We ran optB88-vdW on rhombohedral LaTlSe2 (R-3m) and found that its unit cell volume (hexagonal axes, Z = 3) is 392.3 Å³.
We ran DFT-r2SCAN on tetragonal HoCo2B2 (I4/mmm) and found that its cell volume V (Z = 2) is 115.2 Å³ and its volume per atom is 11.52 Å³.
When monoclinic SrLa8Ir4 (C2/m) is calculated with DFT-r2SCAN, the cell volume V is 931.8 Å³ and the number of formula units Z is 2.
We ran MACE-MPA-0 (machine-learned potential) on Ca3SiO (Pnma) and found that its conventional cell volume (Z = 4) is 430.9 Å³ and its volume per atom is 21.54 Å³.
When Na4U3NpN8 (R-3m) is calculated with DFT-r2SCAN, the cell volume V (hexagonal axes, 48 atoms) is 721.0 Å³.
We ran PBE+U on tetragonal LaMn2F11 (I4/mcm) and found that its cell volume V (Z = 4) is 799.1 Å³.
We ran DFT-PBEsol on InGaS2Se (Cm) (remark: doubtful: it relaxed to a cell whose proportions differ from the given one's by over 8%) and found that its unit cell volume (10 atoms) is 243.0 Å³ and its volume per atom is 24.30 Å³.
When C10H5Cl2NO2 (P-1) is calculated with HSE06+D3, the cell volume V (40 atoms) is 470.3 Å³.
When wolframite NiWO4 is calculated with BEEF-vdW (remark: not the ground state), the volume of the unit cell is 132.7 Å³, the number of atoms in the cell is 12 and the volume per atom is 11.06 Å³.
We ran DFT-r2SCAN on Mg2Fe2Se5 (C2/m) and found that its cell volume V (18 atoms) is 382.3 Å³ and its volume per atom is 21.24 Å³.
When BN (F-43m) is calculated with DFT-PBEsol, the volume of the unit cell is 46.94 Å³ and the number of atoms in the cell is 8.
When triclinic SrAs2Se2S2 (P1) is calculated with MACE-MPA-0 (machine-learned potential), the unit-cell volume is 204.4 Å³ and the number of formula units Z is 1.
We ran DFT (LDA) on half-Heusler LiZnN and found that its conventional cell volume is 110.2 Å³, its number of formula units Z is 4 and its volume per atom is 9.180 Å³.
When tetragonal CaPbF4 (P4/nmm) is calculated with PBE+D3(BJ), the volume of the unit cell is 191.0 Å³, the number of formula units Z is 2 and the volume per atom is 15.92 Å³.
We ran PET-OMAD-S (machine-learned potential) on tetragonal ScTi2PtN (I4/mcm) and found that its unit cell volume is 281.9 Å³, its number of formula units Z is 4 and its volume per atom is 14.09 Å³.
We ran DFT-r2SCAN on cubic Nb6MnAl (Pm-3) and found that its unit cell volume (Z = 1) is 134.2 Å³.
When orthorhombic B6AlPSb6 (Imm2) is calculated with SevenNet-0 (machine-learned potential), the conventional cell volume (Z = 2) is 520.5 Å³.
When orthorhombic CrTe5 (Cmcm) is calculated with BEEF-vdW, the unit cell volume is 805.7 Å³ and the number of atoms in the cell is 24.
When tetragonal LaYN2 (P4/mmm) is calculated with DFT (LDA), the cell volume V is 63.89 Å³, the number of formula units Z is 1 and the volume per atom is 15.97 Å³.
We ran DFT-PBEsol on tetragonal GaAl2P3 (I-4m2) and found that its unit-cell volume (12 atoms) is 244.2 Å³.
We ran DFT-r2SCAN on orthorhombic Na2PbI4 (Cmmm) and found that its unit-cell volume (14 atoms) is 547.7 Å³.
When monoclinic BaAl4Se7 (Pc) is calculated with revPBE, the cell volume V (24 atoms) is 689.3 Å³.
When LiGeBO3 (P-3) is calculated with DFT-HSE06, the unit cell volume is 154.8 Å³, the number of atoms in the cell is 12 and the volume per atom is 12.90 Å³.
When VAl2W3 (P4/mmm) is calculated with AM05, the cell volume V (Z = 1) is 88.18 Å³.
When cubic TlAg3VSe4 (P-43m) is calculated with r²SCAN+rVV10, the unit cell volume is 250.4 Å³, the number of formula units Z is 1 and the volume per atom is 27.82 Å³.
When orthorhombic TiW3 (Ama2) is calculated with MACE-MPA-0 (machine-learned potential), the volume of the conventional unit cell is 258.6 Å³ and the number of atoms in the cell is 16.
We ran PET-OMAD-S (machine-learned potential) on AgInBi (Immm) and found that its cell volume (12 atoms) is 289.0 Å³.
When orthorhombic BaSrAuGa (Amm2) is calculated with DFT-r2SCAN, the volume of the unit cell (Z = 2) is 260.4 Å³.
We ran DFT-r2SCAN on orthorhombic SrAuSF (Cmme) and found that its volume of the conventional unit cell is 315.4 Å³ and its number of formula units Z is 4.
We ran DFT-PBEsol on monoclinic RuCu5 (Pm) and found that its cell volume V (Z = 1) is 70.73 Å³ and its volume per atom is 11.79 Å³.
When cubic CsReO4 (P2_13) is calculated with PBE0, the unit cell volume is 587.0 Å³ and the number of formula units Z is 4.
When Li6CuCo2O6F3 (P-31m) is calculated with r²SCAN+U, the cell volume is 145.6 Å³ and the number of atoms in the cell is 18.